Computed values

compound & space group & functional & result \\
\hline
1T-ZrS2 & P-3m1 & r²SCAN+rVV10 & volume of the conventional unit cell 68.52 Å³; number of formula units Z 1 \\
cubic Ba2 Ce1 O6 Sn1 & Fm-3m & DFT (r2SCAN) & volume of the conventional unit cell (40 atoms) 629.6 Å³ \\
rhombohedral Pb3 S3 Se2 Sn2 & R3m & DFT-LDA & volume of the conventional unit cell (hexagonal axes, Z = 3) 758.7 Å³ \\
orthorhombic Cs2 Cu2 Te4 Zr1 & C222 & DFT (PBEsol) & volume of the conventional unit cell 579.2 Å³; number of atoms in the cell 18 \\
triclinic C16H10ZnN4O2 & P-1 & SevenNet-l3i5+D3(BJ) (machine-learned potential) & volume of the conventional unit cell 308.9 Å³; number of formula units Z 1 \\
rhombohedral Be1 Cd1 S4 Zn2 & R3m & MS-PBEl & volume of the conventional unit cell (hexagonal axes, 24 atoms) 479.7 Å³ \\
trigonal C1 W2 & P-31m & rSCAN & volume of the conventional unit cell 111.5 Å³; number of atoms in the cell 9; volume per atom 12.39 Å³ \\
triclinic Cu5 Li2 O14 Si4 & P-1 & hybrid DFT (HSE06) & volume of the conventional unit cell 277.2 Å³; number of formula units Z 1 \\
rhombohedral Mg6 O7 Zn1 & R-3m & DFT (r2SCAN) & volume of the conventional unit cell (hexagonal axes, 42 atoms) 391.0 Å³ \\
CuFeO3 & Imm2 & DFT (r2SCAN) & volume of the conventional unit cell (Z = 8) 438.8 Å³ \\
MgZnO2 & Pnma & DFT (r2SCAN) & volume of the conventional unit cell 165.0 Å³; number of formula units Z 4 \\
tetragonal Hf1 O6 Sn1 Sr2 & P4/mmm & DFT (PBEsol) & volume of the conventional unit cell 136.1 Å³; number of formula units Z 1; volume per atom 13.61 Å³ \\
trigonal Ca2 Cd1 I6 & P-31m & r²SCAN+D3(BJ) & volume of the conventional unit cell 352.6 Å³; number of formula units Z 1; volume per atom 39.18 Å³ \\
cubic Ag4 Te4 Ti1 & P-43m & r²SCAN+rVV10 & volume of the conventional unit cell 258.2 Å³; number of atoms in the cell 9; volume per atom 28.69 Å³ \\
rhombohedral As2 Sb2 Sn1 & R-3m & rev-vdW-DF2 & volume of the conventional unit cell (hexagonal axes) 381.8 Å³; number of formula units Z 3; volume per atom 25.45 Å³ \\
Ca2NbO4 & I4/mmm & DFT (PBEsol) & volume of the conventional unit cell (Z = 2) 186.1 Å³ \\
orthorhombic Pd1 Ru2 Sc8 & Imm2 & DFT (r2SCAN) & volume of the conventional unit cell 447.9 Å³; number of formula units Z 2 \\
RhGe & Pnma & DFT (PBE) & volume of the conventional unit cell 124.3 Å³; number of atoms in the cell 8; volume per atom 15.54 Å³ \\
rock-salt CsF & Fm-3m & DFT (r2SCAN) & volume of the conventional unit cell (8 atoms) 217.3 Å³ \\
NbRuSi & I4mm & AM05 & volume of the conventional unit cell (Z = 2) 84.46 Å³ \\
orthorhombic Nb3 Sc2 Si3 & Cmcm & DFT (r2SCAN) & volume of the conventional unit cell 554.2 Å³; number of formula units Z 4 \\
hexagonal O8 U3 & P-62m & hybrid DFT (HSE06) & volume of the conventional unit cell (11 atoms) 162.9 Å³; volume per atom 14.81 Å³ \\
orthorhombic Al3 Pt3 Ti2 & Pmmn & DFT (r2SCAN) & volume of the conventional unit cell 244.0 Å³; number of atoms in the cell 16 \\
monoclinic Ga2 S5 Si1 & P2 & r²SCAN+rVV10 & volume of the conventional unit cell (Z = 8) 1359 Å³ \\
LaLuTa2O8 & P2 & DFT (PBE) & volume of the conventional unit cell 159.7 Å³; number of formula units Z 1 \\
orthorhombic C1 Si1 & Pnnm & GFN1-xTB (tight binding) & volume of the conventional unit cell 92.46 Å³; number of formula units Z 4 \\
tetragonal Ba1 Pt1 Si3 & I4mm & DFT (r2SCAN) & volume of the conventional unit cell 197.2 Å³; number of atoms in the cell 10 \\
trigonal Hf2 Se3 Te1 & P-3m1 & PBE+D3(BJ) & volume of the conventional unit cell (12 atoms) 302.7 Å³ \\
FeNbMoO6 & P42nm & r²SCAN+U & volume of the conventional unit cell 205.4 Å³; number of formula units Z 2 \\
orthorhombic Ba1 Pd1 Sn2 & Pnma & PET-MAD-S 1.6 (machine-learned potential) & volume of the conventional unit cell (16 atoms) 432.4 Å³ \\
β-CdP2 & P43212 & DFT (PBEsol) & volume of the conventional unit cell 547.2 Å³; number of formula units Z 8 \\
monoclinic Cd2 Hg1 S3 Se1 Zn1 & Pm & hybrid DFT (HSE06) & volume of the conventional unit cell (8 atoms) 199.7 Å³ \\